{"formula": "LaLuNi6Cu4", "sg": "P6/mmm", "xc": "N12", "unit cell volume [Å³]": 166.5, "number of atoms in the cell": 12, "volume per atom [Å³]": 13.88}
{"formula": "trigonal LuLi3As2", "sg": "No. 164", "xc": "GGA-PBEsol", "unit cell volume (6 atoms) [Å³]": 98.59}
{"formula": "orthorhombic SnRuLi2O6", "sg": "No. 34", "xc": "MACE-MPA-0 (machine-learned potential)", "unit cell volume [Å³]": 225.5, "number of formula units Z": 2}
{"formula": "Ba3ZrTi2O9", "sg": "Pmm2", "xc": "rigid-ion Morse (force field)", "remark": "doubtful", "unit cell volume (15 atoms) [Å³]": 203.0}
{"formula": "tetragonal AlZn2AgSe4", "sg": "No. 121", "xc": "vdW-DF3-opt2", "unit cell volume (Z = 2) [Å³]": 375.8}
{"formula": "Pb4HgSeTe4", "sg": "I4mm", "xc": "r2SCAN+rVV10", "unit cell volume (20 atoms) [Å³]": 638.7}
{"formula": "tetragonal Ga6AuLa", "sg": "No. 123", "xc": "GGA-PBEsol", "unit cell volume (8 atoms) [Å³]": 156.1}
{"formula": "NaBH8O7", "sg": "P-1", "xc": "PBE+D3(BJ)", "unit cell volume [Å³]": 283.9, "number of formula units Z": 2}
{"formula": "orthorhombic Ni4HfSi", "sg": "No. 65", "xc": "r²SCAN", "unit cell volume (Z = 2) [Å³]": 148.6}
{"formula": "PbTiNAs", "sg": "P3m1", "xc": "PET-OMat-S (machine-learned potential)", "unit cell volume (4 atoms) [Å³]": 80.12}
{"formula": "spinel Cr2FeO4", "xc": "MS2", "unit cell volume [Å³]": 582.4, "number of atoms in the cell": 56}
{"formula": "hexagonal AlPN2", "sg": "No. 187", "xc": "PBE+D3(BJ)", "unit cell volume (4 atoms) [Å³]": 48.76, "volume per atom [Å³]": 12.19}